Computed values

At the vdW-DF2 level, alpha-beryllium dichloride (Ibam, #72) shows a unit cell volume (12 atoms) of 276.5 Å³.

According to MACE-MPA-0 (machine-learned potential), W3Pt (Pm-3n) has a unit cell volume (8 atoms) of 124.1 Å³.

According to DFT-r2SCAN, IrAuCu4 (Pmmm) has a unit cell volume of 78.77 Å³ and a number of atoms in the cell of 6.

At the DFT-r2SCAN level, Ca2PtAuN (P4/mmm, #123) shows a unit cell volume (Z = 1) of 96.10 Å³.

According to DFT-PBE, TaSbS5 (I4mm, #107) (remark: doubtful) has a unit cell volume (14 atoms) of 524.3 Å³.

According to DFT-r2SCAN, Ag (Cmcm) has a unit cell volume of 418.8 Å³ and a number of atoms in the cell of 24.

At the DFT-r2SCAN level, Cs2NiO3 (Immm, #71) shows a unit cell volume (Z = 2) of 250.7 Å³.

According to DFT-r2SCAN, Cs2YSb2 (Immm, #71) has a unit cell volume (20 atoms) of 1024 Å³ and a volume per atom of 51.22 Å³.

At the DFT-r2SCAN level, Gd2AgAl3 (Pmm2) shows a unit cell volume (Z = 1) of 130.6 Å³ and a volume per atom of 21.77 Å³.

At the EAM (force field) level, Ti3MoCo2Cu2 (P4mm, #99) shows a unit cell volume (Z = 1) of 115.3 Å³.

According to DFT-PBE, Ge5SiN8 (F-43m, #216) has a unit cell volume of 556.4 Å³ and a number of formula units Z of 4.

According to DFT-PBEsol, CoInNi4 (Pm, #6) has a unit cell volume (Z = 1) of 71.49 Å³.

At the vdW-DF3-opt1 level, YSeF (P-6m2) shows a unit cell volume of 53.59 Å³ and a number of atoms in the cell of 3.

At the DFT-r2SCAN level, HgHfBr6 (R-3, #148) shows a unit cell volume (hexagonal axes) of 728.8 Å³ and a number of atoms in the cell of 24.

According to revPBE, KAl3(SO4)2(OH)6 (R-3m) has a unit cell volume (hexagonal axes, 78 atoms) of 817.4 Å³.

According to DFT (LDA), NbBiCl (P3m1, #156) has a unit cell volume (Z = 1) of 67.00 Å³ and a volume per atom of 22.33 Å³.

At the PET-OMat-S (machine-learned potential) level, VAu3 (P4/nmm, #129) shows a unit cell volume (8 atoms) of 136.0 Å³.

At the DFT-r2SCAN level, Nb3Ru2Cu (P4/mmm, #123) shows a unit cell volume of 92.90 Å³, a number of formula units Z of 1 and a volume per atom of 15.48 Å³.

According to vdW-DF-C09, Ti3NiSi8 (Pm-3m, #221) has a unit cell volume of 198.5 Å³ and a number of formula units Z of 1.

At the rVV10 level, seleninyl difluoride (Pca21, #29) shows a unit cell volume of 251.7 Å³, a number of atoms in the cell of 16 and a volume per atom of 15.73 Å³.

At the PBE+D3(BJ) level, zinc monoselenide (P63/mmc, #194) shows a unit cell volume of 74.31 Å³ and a number of atoms in the cell of 4.

According to HSE06+D3, BaCaPb (Pnma, #62) has a unit cell volume (12 atoms) of 437.2 Å³.

According to MACE-MPA-0 (machine-learned potential), dinickel diphosphate (C2/m, #12) (remark: not the ground state) has a unit cell volume (Z = 2) of 237.2 Å³ and a volume per atom of 10.78 Å³.

At the BLYP level, LaAuAlSi2 (I4mm, #107) shows a unit cell volume of 216.9 Å³ and a number of atoms in the cell of 10.